Calculated properties

Rb2TeSe4 [C2/m], holes by r2SCAN with spin–orbit coupling (remark: The undoped crystal's own electrons and holes change the coefficient by 10 μV/K or more up to 10¹⁸ per cm³ at 900 K, and the second set's often at heavier doping and lower temperature too. Those values hang on the gap, and on giving electrons and holes the same relaxation time. r2SCAN usually makes a gap too narrow. HSE06 gives these bands a gap of 1.62 eV) → highest power factor over relaxation time (300 K) 20 ×10¹⁰ W/(m K² s), highest power factor over relaxation time (600 K) 37 ×10¹⁰ W/(m K² s), highest power factor over relaxation time (900 K) 43 ×10¹⁰ W/(m K² s)
Cu2SiO3 (110) [Cmc2_1], 14.0 Å film by GGA-PBEsol → calculated band gap 0.90 eV
Bi2MnFeO6 [P1] by r2SCAN+U → energy above hull 29 meV/atom, density 8.24 g/cm³, formation energy with spin-orbit coupling -1.502 eV/atom
Pr2US5 [Pnma] by r²SCAN (remark: 4f levels left out) → energy above hull 0.0 meV/atom, density 6.07 g/cm³, net moment without 4f moments 2 μB per formula unit
BaZnAs [C2/m] by r2SCAN+rVV10 → mean Bader basin volume (Ba) 28.9 Å³, mean Bader basin volume (Zn) 20.8 Å³, mean Bader basin volume (As) 37.0 Å³
CsAgHfSe2S [P2_1/m] by DD-RSH-CAM with spin-orbit coupling → calculated band gap 1.71 eV
Mg3CdTe4 [P-4m2], Cd on Mg's site, site 2f at 0.5 0.5 0.25, in the growth that favours it most by r2SCAN+rVV10 with HSE06 band edges → formation energy with Fermi level at valence band top (charge +2) 0.70 eV, formation energy with Fermi level at valence band top (charge 0) 0.02 eV, formation energy with Fermi level at valence band top (charge -1) 3.46 eV, formation energy with Fermi level at valence band top (charge -2) 6.35 eV
NaIn2GaCl4 [P2/m] by SCAN (remark: doubtful: it includes the strain energy of another functional's geometry) → formation energy -1.15 eV per atom